| Formula | Method | Remark | Valence offset (film less substrate) [eV] | Conduction offset (film less substrate) [eV] |
|---|---|---|---|---|
| P4/nmm BiOI(001) on R-3m NaInS2(10-14) | r2SCAN+rVV10 with HSE06 band edges | - | -1.07 | -1.86 |
| rhombohedral Al4C3 (0001) on cubic SrTiO3 (100) | r2SCAN+rVV10 with HSE06 band edges | - | 2.67 | 1.48 |
| P42/nmc HfO2(101) on Immm Sr2PdO3(001) | r2SCAN+rVV10 with HSE06 band edges | - | -2.23 | 2.04 |
| cubic SrTe (100) on rhombohedral Ba3As2O8 (01-12) | r2SCAN+rVV10 with HSE06 band edges | - | 3.52 | -0.554 |
| hexagonal SrAgP (10-10) on tetragonal MnO2 (100) | r2SCAN+rVV10 with HSE06 band edges | - | 1.59 | 0.76 |
| Pnma Sb2Se3(100) on I-4 Hg2GeSe4(001) | r2SCAN+rVV10 with HSE06 band edges | - | -0.0291 | 0.191 |
| cubic AgCl (100) on tetragonal Zn3P2 (100), lattice match 2 | r2SCAN+rVV10 with HSE06 band edges | - | -1.41 | -0.218 |
| P2/c InNbO4(010) on Cmc21 Si2N2O(110) | r2SCAN+rVV10 with HSE06 band edges | - | -1.68 | -3.46 |
| layered hexagonal MgMoN2 (10-12) on defect chalcopyrite ZnAl2Te4 (100) | r2SCAN+rVV10 with HSE06 band edges | - | 0.612 | -0.305 |
| tetragonal MgSiAs2 (101) on tetragonal CdSiAs2 (101), lattice match 3 | r2SCAN+rVV10 with HSE06 band edges | not checked against measurements | -0.39 | -0.09 |
| hexagonal CuAlO2 (10-10) on cubic SiGe (110) | r2SCAN+rVV10 with HSE06 band edges | - | -1.60 | 0.896 |
| tetragonal Ba2PbO4 (001) on hexagonal MoTe2 (0001) | r2SCAN+rVV10 with HSE06 band edges | - | -0.445 | 0.756 |
| cubic Si (110) on orthorhombic InGaN2 (100) [wurtzite (11-20)] | r2SCAN+rVV10 with HSE06 band edges | - | 0.94 | 0.46 |
| hexagonal AlN (11-20) on trigonal Pr2O3 (01-11) | r2SCAN+rVV10 with HSE06 band edges | 4f levels left out | 1.11 | 1.56 |
| cubic NaCl (100) on hexagonal LaBr3 (10-10) | r2SCAN+rVV10 with HSE06 band edges | - | -0.0372 | 2.24 |
| rhombohedral BaGeF6 (01-12) on monoclinic MgWO4 (110) | r2SCAN+rVV10 with HSE06 band edges | - | -2.05 | 1.70 |
| P42/mnm MgF2(100) on Pnma CaSc2O4(001) | r2SCAN+rVV10 with HSE06 band edges | - | -3.47 | 0.97 |
| Cc Cu2SiS3(010) on I4/mcm Ba3SiO5(112) | r2SCAN+rVV10 with HSE06 band edges | - | -0.63 | -3.06 |
| orthorhombic perovskite YScO3 (100) on tetragonal AgGaS2 (110) | r2SCAN+rVV10 with HSE06 band edges | - | -1.83 | 2.20 |
| monoclinic LaNbO4 (010) on ferroelectric orthorhombic HfO2 (210) | r2SCAN+rVV10 with HSE06 band edges | - | -0.0961 | -0.876 |
| P42/nmc ZrO2(001) on P4/nmm NaMgAs(001) | r2SCAN+rVV10 with HSE06 band edges | - | -5.17 | -1.23 |
| cubic SrO (100) on tetragonal LaOCl (001) | r2SCAN+rVV10 with HSE06 band edges | - | 3.00 | 2.17 |
| tetragonal InGaSb2 (001) [zincblende (100)] on cubic ZnTe (100), lattice match 2 | r2SCAN+rVV10 with HSE06 band edges | not checked against measurements | 0.57 | -1.36 |
| cubic KCl (110) on cubic Si (110), lattice match 2 | r2SCAN+rVV10 with HSE06 band edges | - | -4.20 | 1.28 |